Calculated properties

r2SCAN gives monoclinic Co3Sb5As in P2/m a DOS at E_F of 0.29 per eV per atom. r²SCAN+rVV10 predicts that the (201) surface of Cs2Te3 in Cmc21 has a surface formation energy of 0.30 J m-2. r2SCAN gives orthorhombic AlGe5 in Pmma (spin-restricted) a heat of formation of 0.05 eV per atom. r2SCAN predicts that monoclinic Pd3Cu2Au4 in C2/m has an avg. Bader vol. (Pd) of 15.3 Å3, an avg. Bader vol. (Cu) of 11.3 Å3 and an avg. Bader vol. (Au) of 17.5 Å3. HSE06 predicts that NiInSn in F-43m has a mean atomic volume of 19.4 Å3/atom. r²SCAN+rVV10 gives non-crystalline Ge–Sb–Te–Se (13 at.% Ge, 35 at.% Sb, 25 at.% Te and 27 at.% Se) (remark: a learned potential made the glass) an average Born effective charge of Ge of 2.21 e, an average Born effective charge of Sb of 2.53 e, an average Born effective charge of Se of -2.47 e and an average Born effective charge of Te of -2.02 e. r²SCAN + SOC gives electrons in BaMg(CO3)2 in R-3m a Seebeck coefficient at room temperature and a carrier concentration of 1e+18 cm⁻³ of -492 uV/K, a Seebeck coefficient at room temperature and a carrier concentration of 1e+19 cm⁻³ of -297 uV/K, a Seebeck coefficient at room temperature and a carrier concentration of 1e+20 cm⁻³ of -134 uV/K and a Seebeck coefficient at room temperature and a carrier concentration of 1e+21 cm⁻³ of -44 uV/K. r2SCAN predicts that tetragonal Ca5Au4Bi in P4/mmm has a 5d-projected electron count per Au site in the occupied bands of 9.9, a gold 5d band centre (filled states only, Fermi level at zero) of -4.71 eV, a 6s-projected electron count per Bi site in the occupied bands of 1.9, a bismuth 6s band centre (filled states only, Fermi level at zero) of -11.10 eV, a 6p-projected electron count per Bi site in the occupied bands of 4.3 and a bismuth 6p band centre (filled states only, Fermi level at zero) of -2.59 eV. r2SCAN predicts that tetragonal RbScPb in P4/nmm has a shortest Sc–Pb distance of 2.97 Å and a shortest Rb–Pb distance of 3.89 Å. r2SCAN gives trigonal Rb3ScV2O8 in P-3m1 an energy above the ground-state hull of 0.0 meV per atom, an energy of cohesion of 5.51 eV per atom and a crystallographic density D_x of 3.83 g/cc. r²SCAN+rVV10 gives monoclinic RbBiCdSe3 in P21/m an electric field gradient (EFG) V_zz at rubidium nuclei of -0.87 ×10²¹ V/m², a quadrupole asymmetry parameter for rubidium of 0.18, a modulus of the rubidium nuclear quadrupole coupling e²Qq/h of 2.79 MHz, a highest nuclear quadrupole resonance frequency of rubidium of 1.40 MHz, an electric field gradient (EFG) V_zz at bismuth nuclei of -15.2 ×10²¹ V/m² and a quadrupole asymmetry parameter for bismuth of 0.07. r2SCAN predicts that the 193Ir Mössbauer spectrum of orthorhombic La2IrPtIn4 in Amm2 has an isomeric shift of iridium referred to Ir metal of 0.08 mm/s.